Calculated properties

With rVV10, we obtain for WReS$_3$Te in #156 (strained +3.38% in shear between [0001] and [1$\bar{1}$00]) a lowest optical phonon frequency at Γ (imaginary shown as negative) of 15.78 cm⁻¹.